DFT results

When Sr2FeH6 (space group Fm-3m) is calculated with r2SCAN shifted to the HSE06 gap, the threshold energy for direct absorption of 10 per micrometer is 5.24 eV, the direct contribution to the absorption coefficient at 589 nm is 0.00 per μm and the photovoltaic efficiency limit of a 0.5 μm film from direct optical transitions is 0.0 %.

When Ca4Ta6O19 (space group I23) is calculated with r2SCAN shifted to the HSE06 gap, the threshold energy for direct absorption of 10 per micrometer is 5.27 eV, the direct contribution to the absorption coefficient at 589 nm is 0.00 per μm and the photovoltaic efficiency limit of a 0.5 μm film from direct optical transitions is 0.0 %.

When RbK2RhH6 (space group Fm-3m) is calculated with r2SCAN shifted to the HSE06 gap, the threshold energy for direct absorption of 10 per micrometer is 5.66 eV, the direct contribution to the absorption coefficient at 589 nm is 0.00 per μm and the photovoltaic efficiency limit of a 0.5 μm film from direct optical transitions is 0.0 %.

When Rb2LiYAt6 (space group Fm-3m) is calculated with r2SCAN+rVV10 shifted to the HSE06 gap, the threshold energy for direct absorption of 10 per micrometer is 3.78 eV, the direct contribution to the absorption coefficient at 589 nm is 0.00 per μm and the photovoltaic efficiency limit of a 0.5 μm film from direct optical transitions is 1.2 %.

When Rb4PbU3O12 (space group Im-3m) is calculated with r2SCAN shifted to the HSE06 gap, the threshold energy for direct absorption of 10 per micrometer is 4.34 eV, the direct contribution to the absorption coefficient at 589 nm is 0.00 per μm and the photovoltaic efficiency limit of a 0.5 μm film from direct optical transitions is 0.0 %.

We ran r2SCAN+rVV10 shifted to the HSE06 gap on Cs2NaAcI6 (space group Fm-3m) and found that its threshold energy for direct absorption of 10 per micrometer is 5.05 eV, its direct contribution to the absorption coefficient at 589 nm is 0.00 per μm and its photovoltaic efficiency limit of a 0.5 μm film from direct optical transitions is 0.0 %.

When Cs2LaGaCl6 (space group Fm-3m) is calculated with r2SCAN+rVV10 shifted to the HSE06 gap, the threshold energy for direct absorption of 10 per micrometer is 4.46 eV, the direct contribution to the absorption coefficient at 589 nm is 0.00 per μm and the photovoltaic efficiency limit of a 0.5 μm film from direct optical transitions is 0.0 %.

We ran r2SCAN shifted to the HSE06 gap on SrCu3Zr4O12 (space group Im-3) and found that its threshold energy for direct absorption of 10 per micrometer is 3.98 eV, its direct contribution to the absorption coefficient at 589 nm is 0.00 per μm and its photovoltaic efficiency limit of a 0.5 μm film from direct optical transitions is 0.1 %.

When ZrIBr2 (space group Ama2) is calculated with r2SCAN+rVV10 shifted to the HSE06 gap, the threshold energy for direct absorption of 10 per micrometer is 0.96 eV and the photovoltaic efficiency limit of a 0.5 μm film from direct optical transitions is 20.1 %.

When Cs2NaGdI6 (space group Fm-3m) is calculated with r2SCAN+rVV10 shifted to the HSE06 gap, the threshold energy for direct absorption of 10 per micrometer is 5.00 eV, the direct contribution to the absorption coefficient at 589 nm is 0.00 per μm and the photovoltaic efficiency limit of a 0.5 μm film from direct optical transitions is 0.0 %.

We ran r2SCAN shifted to the HSE06 gap on NaAlF5 (space group C2/c) and found that its threshold energy for direct absorption of 10 per micrometer is 1.08 eV and its photovoltaic efficiency limit of a 0.5 μm film from direct optical transitions is 20.3 %.

We ran r2SCAN shifted to the HSE06 gap on Ce2H4S (space group R-3m) and found that its threshold energy for direct absorption of 10 per micrometer is 2.74 eV and its direct contribution to the absorption coefficient at 589 nm is 0.00 per μm.